Simulation summary

CsCaI2Br in P4/mmm was studied in r²SCAN+rVV10, where its unit cell volume (5 atoms) equals 212.0 Å³. Within DFT (PBEsol), CaThNi4 in F-43m is found to have a volume of the conventional unit cell of 361.9 Å³, a number of atoms in the cell of 24 and a volume per atom of 15.08 Å³. WC-type zirconium monotelluride was studied in DFT (LDA), where its cell volume (Z = 1) equals 45.90 Å³. Within rVV10, Ga2Te5 in Cmc21 is found to have a unit-cell volume (Z = 4) of 932.9 Å³.